DFT results

vdW-DF3-opt2 gives Zr4NiPtGe2Si2 (Cm) a unit cell volume (20 atoms) of 337.0 Å³ and a volume per atom of 16.85 Å³. DFT-r2SCAN gives Hg$_{2}$ZnTe$_{3}$ (Imm2, #44) a unit cell volume of 395.7 Å³ and a number of formula units Z of 2. DFT-PBE gives Zn$_{4}$TeSeO$_{2}$ (P-42m, #111) a unit cell volume (8 atoms) of 147.9 Å³. SOGGA gives Fr$_{3}$CsBr$_{4}$I$_{4}$ (Amm2, #38) a unit cell volume of 1136 Å³, a number of formula units Z of 2 and a volume per atom of 47.34 Å³. optPBE-vdW gives Rh$_{3}$CoGa$_{2}$ (P2/m, #10) a unit cell volume (Z = 1) of 82.21 Å³. DFT-PBEsol predicts that Mn$_{2}$Fe$_{7}$ (P-31m, #162) (remark: not the ground state; doubtful: the cells may be in different spin or electronic states, so their differences needn't come from the stated change) has a unit cell volume (Z = 1) of 89.75 Å³. optB88-vdW predicts that BaMg$_{2}$PtAu (I4mm, #107) has a unit cell volume (Z = 2) of 243.7 Å³. MACE-MPA-0 (machine-learned potential) predicts that IrNiSi$_{2}$ (Pmn2$_{1}$, #31) has a unit cell volume (Z = 2) of 107.6 Å³.